{"compound": "Cs2NiICl6", "space_group": "I4/mmm, tetragonal", "method": "DFT-HSE06", "max abs(m) in Ni atomic spheres [Bohr magnetons]": 1.34, "max abs(m) in I atomic spheres [Bohr magnetons]": 0.13}
{"compound": "SrN2", "space_group": "C2/c, monoclinic", "method": "DFT-HSE06", "max abs(m) in N atomic spheres [Bohr magnetons]": 0.28}
{"compound": "CsCoRe2O8", "space_group": "C2/m, monoclinic", "method": "DFT-HSE06", "max abs(m) in Co atomic spheres [Bohr magnetons]": 2.07}
{"compound": "Rb4CuCd3F12", "space_group": "I4/mmm, tetragonal", "method": "DFT-HSE06", "max abs(m) in Cu atomic spheres [Bohr magnetons]": 0.84}
{"compound": "Ba6ZnMn2Cl6F12", "space_group": "P-3", "method": "DFT-HSE06", "max abs(m) in Mn atomic spheres [Bohr magnetons]": 4.28}
{"compound": "RbBaCrO4", "space_group": "Pnma, orthorhombic", "method": "DFT-HSE06", "max abs(m) in Cr atomic spheres [Bohr magnetons]": 0.77}
{"compound": "Rb3KCr2Cl9", "space_group": "P-3m1, trigonal", "method": "DFT-HSE06", "max abs(m) in Cr atomic spheres [Bohr magnetons]": 3.11}
{"compound": "Ba5Cr3O12F", "space_group": "P63, hexagonal", "method": "DFT-HSE06", "max abs(m) in Cr atomic spheres [Bohr magnetons]": 0.77}
{"compound": "Co3Ti3Te2O16", "space_group": "Cm, monoclinic", "method": "DFT-HSE06", "max abs(m) in Co atomic spheres [Bohr magnetons]": 2.60}
{"compound": "NiMn3(PO4)4", "space_group": "Pm, monoclinic", "method": "DFT-HSE06", "max abs(m) in Mn atomic spheres [Bohr magnetons]": 3.29, "max abs(m) in Ni atomic spheres [Bohr magnetons]": 1.66}
{"compound": "Ag3MnI2F6", "space_group": "C2/m", "method": "DFT-HSE06", "max abs(m) in Mn atomic spheres [Bohr magnetons]": 2.56, "max abs(m) in I atomic spheres [Bohr magnetons]": 0.22}
{"compound": "Ti2V4C3S3", "space_group": "C2/c, monoclinic", "method": "DFT-HSE06", "max abs(m) in V atomic spheres [Bohr magnetons]": 1.25}
{"compound": "CuPtCl4", "space_group": "C2/c, monoclinic", "method": "DFT-HSE06", "max abs(m) in Cu atomic spheres [Bohr magnetons]": 0.68}
{"compound": "Cs2Rb4ZnFeO5", "space_group": "Cm, monoclinic", "method": "DFT-HSE06", "max abs(m) in Fe atomic spheres [Bohr magnetons]": 3.27, "max abs(m) in O atomic spheres [Bohr magnetons]": 0.14}
{"compound": "Bi6FeP2O14F2", "space_group": "C2/c, monoclinic", "method": "DFT-HSE06", "max abs(m) in Fe atomic spheres [Bohr magnetons]": 3.34}
{"compound": "CuHfTiS4", "space_group": "Imma, orthorhombic", "method": "DFT-HSE06", "max abs(m) in Ti atomic spheres [Bohr magnetons]": 0.76}